Q: What does r2SCAN + spin-orbit coupling give for hole carriers in B6CaO18SnSr6 (space group No. 148) (remark: The holes are so heavy that they may hop rather than move in bands, which the calculation assumes)?
A: The thermoelectric power at 300 K and a carrier density of 1e+18 cm⁻³ is 791 μV K⁻¹, the thermoelectric power at 300 K and a carrier density of 1e+19 cm⁻³ is 593 μV K⁻¹, the thermoelectric power at 300 K and a carrier density of 1e+20 cm⁻³ is 395 μV K⁻¹ and the thermoelectric power at 300 K and a carrier density of 1e+21 cm⁻³ is 199 μV K⁻¹.

Task: estimate the r²SCAN result for CuFSe (space group No. 10).
Answer: crystallographic density D_x 5.78 g cm⁻³

Q: What does PBEsol + spin-orbit coupling give for C5HfZr4 (space group No. 139)?
A: The EPC constant λ is 0.16, the relative contribution of the three lowest phonon branches to λ is 10 %, the T_c is 0.00 K, the superconducting critical temperature T_c (anisotropic calculation) is 0.00 K, the electronic specific heat coefficient γ including electron-phonon enhancement is 3.3 mJ/(K² mol of formula units) and the total DOS at the Fermi level (both spins) is 0.12 per eV per atom.

Q: What does HSE06 give for CoLi2O2 (space group No. 164)?
A: The E_form is -1.73 eV atom⁻¹.

Q: What does r2SCAN + spin-orbit coupling give for Ag2O5S2Sc2Sr3 (space group No. 139)?
A: The E_g (r2SCAN+SOC) is 1.87 eV.

Q: What does r²SCAN give for UBC (space group Cmcm)?
A: The single-crystal elastic constant C44 is 127 GPa, the single-crystal elastic constant C55 is 172 GPa and the single-crystal elastic constant C66 is 149 GPa.

Task: estimate the r2SCAN + spin-orbit coupling result for AgCl4LiSr (space group No. 74).
Answer: spin splitting of the valence band 0.00 meV, valence-band linear Rashba/Dresselhaus spin-splitting coefficient 0.00 eV Å, spin splitting Δ_CB 0.00 meV and CB spin-splitting coefficient α 0.00 eV Å

Q: What does PET-OMat-S (machine-learned potential) give for Zn6Hg2S6TeSe (space group Imm2) (+1.6% biaxial strain in the (001) plane)?
A: The mean atomic volume is 23.6 Å³ per atom.

Task: estimate the r²SCAN result for RuV3Zr2 (space group No. 194).
Answer: ρ × λ (worst axis) 20.0 ×10⁻¹⁶ Ω m²

Task: estimate the HSE06 result for As-for-Si substitution at the C49-TiSi2(021)//Si(110) interface (1.19×10¹⁴ cm⁻²) (remark: the contact is strongly strained; an idealized interface; the same calculation in r2SCAN failed its lab check).
Answer: ΔE vs. main interface site (Si site, Si interior) 1.21 eV, E_rel (substitutional, Si atomic layer 3, main interface site = 0) 0.79 eV, total energy with the impurity replacing Si in the first atomic layer of Si minus that with it at the main interface site 0.00 eV and segregation-profile energy at the Si site in the bulk-like region of C49-TiSi2, zero at the main interface site 0.94 eV

Q: What does r2SCAN+U give for the (100) surface of Ni2GeO4 (space group Fd-3m)?
A: The surface formation energy is 1.66 J m⁻².

Task: estimate the r²SCAN result for CuGeHf2 (space group No. 11).
Answer: E_form -0.51 eV atom⁻¹

Q: What does PBEsol give for Ag2PtCuAl2 (space group C2) (remark: without LO-TO splitting)?
A: The highest phonon wavenumber at q = 0 (without LO–TO splitting) is 416 cm⁻¹.

Task: estimate the HSE06 result for V_{Ag} in Ag3Cu3P2S8 (space group No. 1) (1a site at (0, 0, 0)).
Answer: acceptor ionization energy (0/-) 0.13 eV and E_c − ε(0/-) 2.20 eV

Q: What does r2SCAN+rVV10 give for Ba(O2)F3 (space group P-1)?
A: The E_exf is 11.6 meV/Å², the per-atom exfoliation energy is 25 meV atom⁻¹, the ionisation energy I of the free-standing layer is 7.20 eV and the electron affinity of an isolated layer is 5.81 eV.

Q: What does r²SCAN give for Cu2LaZn2 (space group No. 139) (remark: elastically unstable)?
A: The crystallographic density D_x is 7.28 g cm⁻³.

Q: What does r²SCAN give for Ni5RuZn4 (space group No. 123)?
A: The interband contribution to ε_2 at 0.5 eV is 148, the interband contribution to ε_2 at 0.75 eV is 57, the interband contribution to ε_2 at 1 eV is 41, the interband contribution to ε_2 at 1.25 eV is 32, the interband contribution to ε_2 at 1.5 eV is 25 and the interband contribution to ε_2 at 2 eV is 21.

Q: What does r2SCAN+U give for O4WY (space group No. 13)?
A: The theoretical band gap is 1.68 eV.

Q: What does r²SCAN give for Al5CrLa (space group No. 123)?
A: The PDOS(E_F) of lanthanum 5d orbitals per eV per atom of La is 0.31, the PDOS(E_F) of lanthanum 4f orbitals per eV per atom of La is 0.11, the PDOS(E_F) of chromium 3d orbitals per eV per atom of Cr is 0.74 and the PDOS(E_F) of aluminum 3p orbitals per eV per atom of Al is 0.27.

Task: estimate the HSE06 result for interstitial H in Na2BeB2O5 (space group C2/c).
Answer: ε(+/-) − E_v 4.11 eV and E_c − ε(+/-) 2.65 eV

Task: estimate the r2SCAN+rVV10 result for Cl8In2Sr3 (space group No. 12).
Answer: density of states effective mass for electrons 0.63 mₑ, electron effective density of states (Nc) at 300 K 1.2e+19 per cm³, energy difference between the first and second conduction bands 0.51 eV, m_h 3.0 mₑ, valence-band density-of-states effective mass 4.1 mₑ and 300 K effective density of valence-band states N_V 2.1e+20 per cm³

Task: estimate the MACE-MPA-0 (machine-learned potential) result for In8Al2AsPSb8 (space group C222).
Answer: E_form -0.14 eV atom⁻¹

Task: estimate the r2SCAN+rVV10 with HSE06 band edges result for Nb on Te's site in PtTeSe4 (space group C2/m).
Answer: no. of unpaired electrons for defect charge +1 0.00 and no. of unpaired electrons for defect charge -1 2

Task: estimate the r2SCAN+rVV10 result for C20H22Ag2F12O4S4 (space group P-1).
Answer: average atomic basin volume of silver from Bader analysis 20.6 Å^3, average atomic basin volume of hydrogen from Bader analysis 6.0 Å^3, average atomic basin volume of carbon from Bader analysis 7.7 Å^3, average atomic basin volume of oxygen from Bader analysis 16.0 Å^3, average atomic basin volume of sulfur from Bader analysis 22.3 Å^3 and average atomic basin volume of fluorine from Bader analysis 14.9 Å^3